Q: What does DD-RSH-CAM give for a substitutional hafnium impurity at the arsenic site in α-diarsenic tritelluride (C2/m) (site 4i at 0.29 0 0.86)?
A: The transition level above valence band (+1/0) is 0.63 eV and the transition level below conduction band (+1/0) is 0.00 eV.

Task: estimate the r²SCAN+rVV10 with HSE06 band edges result for Tm on Cs's site in CsTmS2 (R-3m) (remark: further charges may be stable; 4f levels left out).
Answer: transition level above valence band (+2/+1) 2.22 eV and transition level below conduction band (+2/+1) 0.78 eV

Q: What does r²SCAN with HSE06 band edges give for a missing carbon atom in MgB2C2 (Cmce) (site 8f at 0 0.08 0.77) (remark: further charges may be stable)?
A: The transition level above valence band (+2/+1) is 0.92 eV, the transition level below conduction band (+2/+1) is 0.97 eV, the transition level above valence band (+1/0) is 1.29 eV and the transition level below conduction band (+1/0) is 0.60 eV.

Task: estimate the r²SCAN with HSE06 band edges result for antisite fluorine on the oxygen sublattice in Mg5B3O9F (Pnma) (site 8d at 0.01 0.14 0.81).
Answer: transition level above valence band (+1/-1) 5.01 eV and transition level below conduction band (+1/-1) 2.26 eV